Ca₂LaBiO₆ in P2₁/c
functional: r2SCAN meta-GGA
5d orbital population per La atom (occupied states): 1.2
mean energy of the filled lanthanum 5d states measured from the valence band edge: -2.14 eV
4f orbital population per La atom (occupied states): 0.3
mean energy of the filled lanthanum 4f states measured from the valence band edge: -1.08 eV
6s orbital population per Bi atom (occupied states): 1.0
mean energy of the filled bismuth 6s states measured from the valence band edge: -8.05 eV

ordered YTe₀.₈Se₀.₂ in I4/mmm
functional: r2SCAN+rVV10
4p orbital population per Se atom (occupied states): 4.6
occupied Se 4p band center relative to the Fermi level: -5.31 eV

Ba₁₂Pt₂Ag₅ in C2/m
functional: r2SCAN meta-GGA
5p orbital population per Ba atom (occupied states): 6.0
occupied Ba 5p band center relative to the Fermi level: -14.57 eV
5d orbital population per Pt atom (occupied states): 9.5
occupied Pt 5d band center relative to the Fermi level: -3.21 eV
4d orbital population per Ag atom (occupied states): 9.9
occupied Ag 4d band center relative to the Fermi level: -5.02 eV

C₄H₄ClN₃ in P2₁/c
functional: r2SCAN+rVV10
3p orbital population per Cl atom (occupied states): 5.1
mean energy of the filled chlorine 3p states measured from the valence band edge: -3.62 eV

V₂MoSe₄S₂ in P3m1
functional: r2SCAN+rVV10
3d orbital population per V atom (occupied states): 3.9
mean energy of the filled vanadium 3d states measured from the valence band edge: -2.20 eV
4d orbital population per Mo atom (occupied states): 5.1
mean energy of the filled molybdenum 4d states measured from the valence band edge: -3.57 eV
4p orbital population per Se atom (occupied states): 4.3
mean energy of the filled selenium 4p states measured from the valence band edge: -3.08 eV

ScTiAu₄Al₂ in P4/mmm
functional: r2SCAN meta-GGA
3d orbital population per Sc atom (occupied states): 2.0
occupied Sc 3d band center relative to the Fermi level: -2.81 eV
3d orbital population per Ti atom (occupied states): 2.9
occupied Ti 3d band center relative to the Fermi level: -2.26 eV
5d orbital population per Au atom (occupied states): 9.6
occupied Au 5d band center relative to the Fermi level: -5.51 eV

Au₃In₂Sn₂ in C2/m
functional: r2SCAN meta-GGA
5s orbital population per Sn atom (occupied states): 1.6
occupied Sn 5s band center relative to the Fermi level: -7.05 eV
5p orbital population per Sn atom (occupied states): 2.5
occupied Sn 5p band center relative to the Fermi level: -3.17 eV

Cu2Sb-type MnAlGe in P4/nmm
functional: r2SCAN meta-GGA
4p orbital population per Ge atom (occupied states): 3.1
occupied Ge 4p band center relative to the Fermi level: -4.05 eV

C4H8F4MoN2O4Zn in P3121
functional: r2SCAN+rVV10
4d orbital population per Mo atom (occupied states): 3.2
mean energy of the filled molybdenum 4d states measured from the valence band edge: -4.81 eV
2p orbital population per C atom (occupied states): 2.8
mean energy of the filled carbon 2p states measured from the valence band edge: -5.08 eV
2p orbital population per O atom (occupied states): 4.8
mean energy of the filled oxygen 2p states measured from the valence band edge: -3.36 eV

C₁₈H₁₅FN₂O₂ in P1̄
functional: r2SCAN+rVV10
2p orbital population per N atom (occupied states): 3.1
mean energy of the filled nitrogen 2p states measured from the valence band edge: -4.67 eV
2p orbital population per F atom (occupied states): 5.2
mean energy of the filled fluorine 2p states measured from the valence band edge: -6.30 eV

KHgScCl₆ in P3̄1c
functional: r2SCAN+rVV10
3p orbital population per K atom (occupied states): 6.0
mean energy of the filled potassium 3p states measured from the valence band edge: -11.24 eV
5d orbital population per Hg atom (occupied states): 10
mean energy of the filled mercury 5d states measured from the valence band edge: -4.93 eV
3d orbital population per Sc atom (occupied states): 1.5
3p orbital population per Cl atom (occupied states): 5.6

ScZrCo₂ in Fm3̄m
functional: r2SCAN meta-GGA
3d orbital population per Sc atom (occupied states): 1.9
occupied Sc 3d band center relative to the Fermi level: -1.98 eV
4d orbital population per Zr atom (occupied states): 3.2
occupied Zr 4d band center relative to the Fermi level: -2.23 eV
3d orbital population per Co atom (occupied states): 7.8
occupied Co 3d band center relative to the Fermi level: -2.05 eV

HfNi₂Ga₅ in I4/mmm
functional: r2SCAN meta-GGA
5d orbital population per Hf atom (occupied states): 3.4
occupied Hf 5d band center relative to the Fermi level: -2.88 eV
3d orbital population per Ni atom (occupied states): 8.9
occupied Ni 3d band center relative to the Fermi level: -2.24 eV
4s orbital population per Ga atom (occupied states): 1.0
occupied Ga 4s band center relative to the Fermi level: -7.23 eV

Na₂CeSb₂S₆ in C2/m
functional: r2SCAN+rVV10
3p orbital population per S atom (occupied states): 4.7
mean energy of the filled sulfur 3p states measured from the valence band edge: -2.44 eV

CePtCd in P6̄2m
functional: r2SCAN meta-GGA
4d orbital population per Cd atom (occupied states): 9.9
occupied Cd 4d band center relative to the Fermi level: -9.02 eV

BaIr4Sn6 in I-42m
functional: r2SCAN meta-GGA
5p orbital population per Ba atom (occupied states): 5.9
occupied Ba 5p band center relative to the Fermi level: -13.55 eV
5d orbital population per Ir atom (occupied states): 8.2
occupied Ir 5d band center relative to the Fermi level: -3.20 eV
5s orbital population per Sn atom (occupied states): 1.5
occupied Sn 5s band center relative to the Fermi level: -8.06 eV

MgBrCl in C2/m
functional: r2SCAN+rVV10
4p orbital population per Br atom (occupied states): 5.7
mean energy of the filled bromine 4p states measured from the valence band edge: -1.27 eV
3p orbital population per Cl atom (occupied states): 5.7
mean energy of the filled chlorine 3p states measured from the valence band edge: -2.12 eV

Cd₂Sn₃O₈ in C2/m
functional: r2SCAN meta-GGA
4d orbital population per Cd atom (occupied states): 10
mean energy of the filled cadmium 4d states measured from the valence band edge: -6.04 eV
5s orbital population per Sn atom (occupied states): 0.7
mean energy of the filled tin 5s states measured from the valence band edge: -6.08 eV
5p orbital population per Sn atom (occupied states): 0.9
mean energy of the filled tin 5p states measured from the valence band edge: -3.42 eV

TlSCN in Pbcm
functional: r2SCAN meta-GGA
6s orbital population per Tl atom (occupied states): 1.9
mean energy of the filled thallium 6s states measured from the valence band edge: -3.91 eV
6p orbital population per Tl atom (occupied states): 0.6
mean energy of the filled thallium 6p states measured from the valence band edge: -3.88 eV
2p orbital population per C atom (occupied states): 2.1
mean energy of the filled carbon 2p states measured from the valence band edge: -4.56 eV

Pd6Pt3Zn in P21/m
functional: r2SCAN meta-GGA
4d orbital population per Pd atom (occupied states): 9.3
occupied Pd 4d band center relative to the Fermi level: -2.69 eV
5d orbital population per Pt atom (occupied states): 9.0
occupied Pt 5d band center relative to the Fermi level: -3.02 eV
3d orbital population per Zn atom (occupied states): 10
occupied Zn 3d band center relative to the Fermi level: -7.01 eV

ClF3 in Pnma
functional: r2SCAN+rVV10
3p orbital population per Cl atom (occupied states): 3.4
mean energy of the filled chlorine 3p states measured from the valence band edge: -4.68 eV
2p orbital population per F atom (occupied states): 5.3
mean energy of the filled fluorine 2p states measured from the valence band edge: -3.45 eV

Y₂IrPdSi₄ in Amm2
functional: r2SCAN meta-GGA
3p orbital population per Si atom (occupied states): 2.9
occupied Si 3p band center relative to the Fermi level: -3.82 eV

Na₂Cr₂TiTe₆ in C2/m
functional: r2SCAN+rVV10
5p orbital population per Te atom (occupied states): 4.6
occupied Te 5p band center relative to the Fermi level: -3.01 eV

MgPt₅ in Cmmm
functional: r2SCAN meta-GGA
5d orbital population per Pt atom (occupied states): 9.0
occupied Pt 5d band center relative to the Fermi level: -3.37 eV